{"formula": "SrPtCd", "sg": "P-62m", "xc": "r²SCAN", "volume of the conventional unit cell (9 atoms) [Å³]": 218.0}
{"formula": "ordered Si2.5Ge0.5C2", "sg": "No. 44", "xc": "DFT-LDA", "volume of the conventional unit cell [Å³]": 234.7, "number of atoms in the cell": 20}
{"formula": "Li5CuSbAs", "sg": "Pmma", "xc": "r2SCAN+rVV10", "volume of the conventional unit cell (Z = 2) [Å³]": 269.9}
{"formula": "Ruddlesden–Popper NiK2F4", "xc": "HSE", "remark": "not the ground state", "volume of the conventional unit cell (Z = 2) [Å³]": 214.3, "volume per atom [Å³]": 15.30}
{"formula": "half-Heusler MgCuBi", "sg": "F-43m", "xc": "GGA-PBE", "volume of the conventional unit cell (12 atoms) [Å³]": 266.8}
{"formula": "Ag2CdSiSe4", "sg": "I-42m", "xc": "HSE", "volume of the conventional unit cell (16 atoms) [Å³]": 414.4, "volume per atom [Å³]": 25.90}
{"formula": "Ti4S2Se3Te3", "sg": "P3m1", "xc": "r2SCAN+rVV10", "volume of the conventional unit cell [Å³]": 285.7, "number of formula units Z": 1}
{"formula": "ordered In0.2Ga0.4Al0.4As0.2P0.8", "sg": "No. 8", "xc": "GGA-PBE", "volume of the conventional unit cell [Å³]": 447.8, "number of atoms in the cell": 20}
{"formula": "BiMg2Li", "sg": "No. 225", "xc": "r²SCAN", "volume of the conventional unit cell (Z = 4) [Å³]": 388.5}
{"formula": "Au2CuAl", "sg": "I-4m2", "xc": "AM05", "volume of the conventional unit cell [Å³]": 118.8, "number of atoms in the cell": 8}
{"formula": "GaNiY", "sg": "No. 62", "xc": "r²SCAN", "volume of the conventional unit cell [Å³]": 213.8, "number of atoms in the cell": 12}
{"formula": "Ti2PbBaO6", "sg": "No. 8", "xc": "GGA-PBEsol", "remark": "doubtful: it relaxed to a cell whose proportions differ from the given one's by over 8%", "volume of the conventional unit cell [Å³]": 250.1, "number of formula units Z": 2, "volume per atom [Å³]": 12.51}
{"formula": "Al2MgN2", "sg": "No. 166", "xc": "GGA-PBE", "volume of the conventional unit cell (hexagonal axes) [Å³]": 172.0, "number of atoms in the cell": 15, "volume per atom [Å³]": 11.47}
{"formula": "NiZrP", "sg": "No. 194", "xc": "DFT-LDA", "volume of the conventional unit cell (6 atoms) [Å³]": 84.53}
{"formula": "V4MoAl", "sg": "P4/mmm", "xc": "r²SCAN", "volume of the conventional unit cell (Z = 1) [Å³]": 83.37, "volume per atom [Å³]": 13.90}
{"formula": "TaHf2O2N3", "sg": "No. 63", "xc": "r²SCAN", "volume of the conventional unit cell [Å³]": 431.0, "number of formula units Z": 4}